DFT results

Compound & Symmetry & Case & Theory & Remark & Result & experimental value \\
\hline
hexagonal W₄Mn₃ & No. 191 & - & r2SCAN meta-GGA & - & mean Bader charge (W) -0.01 e; mean Bader charge (Mn) 0.01 e & - \\
orthorhombic Ti₂OsO₆ & No. 31 & - & r2SCAN+U & - & density 6.65 g/cm³; energy above competing phases 33 meV/atom & - \\
orthorhombic Mo₅Mn & No. 65 & - & r2SCAN meta-GGA & - & states at the Fermi level 0.60 per eV per atom & - \\
(0 1 0) orthorhombic aluminum tetraoxycarbide surface & No. 36 & - & r2SCAN meta-GGA & - & surface ionization energy 5.47 eV & - \\
ZrTa2Mo & Immm & - & r2SCAN meta-GGA & - & mean Bader charge (Zr) 1.13 e; mean Bader charge (Ta) -0.10 e; mean Bader charge (Mo) -0.94 e & - \\
monoclinic sodium beryllate & No. 14 & - & r2SCAN meta-GGA & - & largest Pockels coefficient 0.00 pm/V; largest n3r 0.00 pm/V; largest n3r over the permittivity along the field 0.00 pm/V & - \\
tetragonal lead tetroxide & No. 135 & - & r2SCAN+SOC & - & undoped conductivity over relaxation time (900 K) 0.00091 ×10¹⁸ per Ω m s & - \\
orthorhombic MgCd₂FeSn₂O₈ & No. 26 & - & PBEsol+DMFT at 600 K & - & magnetic ions' share of the states at the poorer edge of the gap by DMFT, taken as 0 if there is no gap or a wide band sets it 1 % & - \\
monoclinic Rb₂Re₃S₆ & No. 15 & - & r2SCAN meta-GGA & - & energy above hull 0.0 meV/atom; cohesive energy 4.75 eV/atom; density 6.05 g/cm³; formation energy with spin-orbit coupling -0.918 eV/atom & - \\
tetragonal Pd₂Ag & No. 139 & - & r2SCAN meta-GGA & - & shear modulus 51.4 GPa; Young's modulus 139 GPa; Poisson ratio 0.35; density 11.4 g/cm³; hydrostatic bulk modulus 154 GPa; universal anisotropy index 1.2 & - \\
trigonal SrYPd₂Ga₂ & No. 164 & - & r2SCAN meta-GGA & - & field gradient Vzz (Sr) -5.13 ×10²¹ V/m²; field gradient's asymmetry (Sr) 0.00; quadrupole coupling size (Sr) 37.8 MHz; highest NQR line (Sr) 6.30 MHz; field gradient Vzz (Y) -1.22 ×10²¹ V/m²; field gradient's asymmetry (Y) 0.00 & - \\
tetragonal barium titanium oxide & - & - & r2SCAN meta-GGA & - & bulk modulus 115 GPa & bulk modulus = 161.92 GPa \\
monoclinic C₁₄H₁₄N₄O₄Zn & No. 9 & - & r2SCAN+rVV10 & - & bulk over shear modulus 3.58; longitudinal sound speed 3.56 km/s; transverse sound speed 1.61 km/s; mean sound speed 1.81 km/s; Debye temperature 249 K; minimum lattice thermal conductivity 0.81 W/(m K) & - \\
P4/nbm BaAl₂Te₄(100)/I4₁/a BaMoO₄(101) interface & - & - & r2SCAN+rVV10 & - & work of separation 0.24 J/m²; shortest distance across 2.73 Å; interface dipole 1.70 eV & - \\
(0 1 0) monoclinic BiCuO₂ surface & No. 11 & BiCuO₂ termination above BiCuO₂, from the bulk band edges & r2SCAN+rVV10 & - & surface electron affinity 3.70 eV & - \\
YScO3 & P63/mmc & - & r2SCAN meta-GGA & - & shear modulus 75.4 GPa; Young's modulus 196 GPa; Poisson ratio 0.30; density 4.47 g/cm³; hydrostatic bulk modulus 164 GPa; universal anisotropy index 0.12 & YScO3 (perovskite, Pnma): density = 4.931 g/cm³ (from unit-cell volume) \\
monoclinic KHf₄Nb₂N₉ & No. 5 & - & r2SCAN meta-GGA & - & volume 15.7 Å³/atom & - \\
RhCoNi2Pt2 & Cm & - & MACE-MPA-0 (machine-learned potential) & - & volume 13.4 Å³/atom & - \\
monoclinic Ba₂CaAl₂P₄ & No. 12 & substitutional Mg impurity at the Al site (MgAl) & r2SCAN+rVV10 with HSE06 band edges & - & transition level above valence band (0/-1) 0.04 eV; transition level below conduction band (0/-1) 0.97 eV & - \\
hexagonal Zr₆PtBi₂ & No. 189 & - & r2SCAN meta-GGA & - & bulk modulus 117 GPa & - \\
monoclinic Bi₂Sb₄SeTe₈ & No. 8 & two-dimensional (2D) nanosheet, 2 layers & rVV10 & - & cleavage energy 0.44 J/m2 & - \\
triclinic Cs₂Sb₂O₅ & No. 1 & - & r2SCAN meta-GGA & - & theoretical band gap 3.88 eV & - \\
WC-type niobium mononitride & No. 187 & N 1s & HSE06 hybrid DFT & The crystal has few states at the Fermi level, so the lifted electron may raise that level in the supercell, and the energy with it. In r2SCAN such crystals' lines lay up to 0.8 eV above those with the electron taken out & binding energy from the Fermi level 397.09 eV & - \\
CuFeAlO4 & C2221 & - & r2SCAN+U & - & electrons per atom (filled shells, Cu 3d) 9.2; band centre from the valence band top (filled shells, Cu 3d) -3.49 eV; electrons per atom (filled shells, Fe 3d) 5.6; band centre from the valence band top (filled shells, Fe 3d) -6.08 eV; electrons per atom (filled shells, Al 3p) 0.7; band centre from the valence band top (filled shells, Al 3p) -4.27 eV & - \\